DFT results

We ran DFT (PBEsol) on Si$_3$CO$_8$ [No. 5] and found that its unit cell volume is 280.9 Å³, its number of atoms in the cell is 24 and its volume per atom is 11.70 Å³.
When CoPS [No. 14] is calculated with DFT (PBEsol), the unit cell volume is 156.4 Å³, the number of formula units Z is 4 and the volume per atom is 13.04 Å³.
We ran CHGNet 0.3.0 (machine-learned potential) on AgCu6 [Immm] and found that its unit cell volume (14 atoms) is 179.0 Å³ and its volume per atom is 12.78 Å³.
We ran r2SCAN meta-GGA on LiNiAu$_6$ [No. 123] and found that its unit cell volume (16 atoms) is 257.4 Å³.
When ZrSn$_3$O$_8$ [No. 8] is calculated with optPBE-vdW, the unit cell volume (24 atoms) is 355.6 Å³.
When Zr16Te31 [P3m1] is calculated with r2SCAN meta-GGA, the unit cell volume (Z = 1) is 1568 Å³.
We ran HSE06 hybrid DFT on AgAuSb$_2$Te$_2$ [No. 8] (remark: doubtful: it relaxed to a cell whose proportions differ from the given one's by over 8%) and found that its unit cell volume (12 atoms) is 346.0 Å³.
When ThCr2Si2-type HoFe2Si2 [No. 139] is calculated with MACE-MPA-0 (machine-learned potential), the unit cell volume is 148.9 Å³ and the number of atoms in the cell is 10.
When MgSnSSe [No. 186] is calculated with rev-vdW-DF2, the unit cell volume is 214.4 Å³ and the number of atoms in the cell is 8.
We ran r2SCAN+U on Sr$_2$LuUO$_6$ [No. 225] and found that its unit cell volume (Z = 4) is 629.2 Å³.
When YIn$_2$Ga$_2$ [No. 139] is calculated with HSE06 hybrid DFT, the unit cell volume (Z = 2) is 240.3 Å³ and the volume per atom is 24.03 Å³.
When CsPS$_3$ [No. 71] is calculated with r2SCAN meta-GGA, the unit cell volume is 631.3 Å³, the number of formula units Z is 4 and the volume per atom is 31.57 Å³.
When Zr5Cu2In [I4/mmm] is calculated with PET-OMat-S (machine-learned potential), the unit cell volume is 317.2 Å³ and the number of atoms in the cell is 16.
When Ga$_6$AlIn$_5$As$_3$Sb$_9$ [No. 8] is calculated with DFT (PBEsol), the unit cell volume is 1416 Å³, the number of atoms in the cell is 48 and the volume per atom is 29.49 Å³.
We ran rev-vdW-DF2 on PtCu$_3$ [No. 221] and found that its unit cell volume (Z = 1) is 50.88 Å³.
When L12 Ni$_3$Cu is calculated with r2SCAN meta-GGA, the unit cell volume (4 atoms) is 42.76 Å³.
We ran PET-OMAD-S (machine-learned potential) on Ag$_2$ZnSnS$_4$ [No. 121] and found that its unit cell volume is 356.0 Å³ and its number of formula units Z is 2.
When Zr2PtAl3 [R-3m] is calculated with r2SCAN meta-GGA, the unit cell volume (hexagonal axes, 18 atoms) is 310.3 Å³ and the volume per atom is 17.24 Å³.
When CdCr$_2$S$_4$ thiospinel is calculated with PET-OMat-S (machine-learned potential), the unit cell volume (Z = 8) is 1098 Å³.
We ran r2SCAN meta-GGA on MgZn$_4$ [No. 63] and found that its unit cell volume is 312.2 Å³ and its number of formula units Z is 4.
We ran r2SCAN+rVV10 on CrB$_2$ [No. 194] and found that its unit cell volume is 92.52 Å³ and its number of formula units Z is 4.
When ordered PtGe$_{0.5}$Si$_{0.5}$ [No. 123] is calculated with r2SCAN meta-GGA, the unit cell volume is 60.04 Å³ and the number of atoms in the cell is 4.
We ran r2SCAN meta-GGA on WSn$_4$C$_5$ [No. 156] and found that its unit cell volume (Z = 1) is 154.3 Å³.
When Cu$_2$SiS$_2$Se [No. 44] is calculated with r2SCAN meta-GGA, the unit cell volume (Z = 2) is 222.3 Å³.
We ran rVV10 on C10H8I2N2Pt [C2/c] and found that its unit cell volume (92 atoms) is 1180 Å³.
We ran DFT (PBEsol) on Mn$_4$Co$_5$Pd [No. 123] and found that its unit cell volume is 113.3 Å³, its number of formula units Z is 1 and its volume per atom is 11.33 Å³.
When C$_2$H$_8$Cl$_2$N$_4$O$_2$Zn [No. 2] is calculated with r2SCAN+rVV10, the unit cell volume is 415.0 Å³ and the number of formula units Z is 2.
When KAlO3 [P4mm] is calculated with HSE06 hybrid DFT, the unit cell volume (5 atoms) is 69.91 Å³.
When tetragonal KN$_3$ is calculated with optPBE-vdW, the unit cell volume (16 atoms) is 267.5 Å³.
We ran optB88-vdW on HfZrCuZn [P4mm] and found that its unit cell volume (4 atoms) is 71.33 Å³.
When MnFe2Si [Fm-3m] is calculated with DFT (PBE), the unit cell volume is 175.9 Å³ and the number of atoms in the cell is 16.
We ran DFT (PBEsol) on Au$_6$Cu$_5$In [No. 10] and found that its unit cell volume is 180.0 Å³ and its number of formula units Z is 1.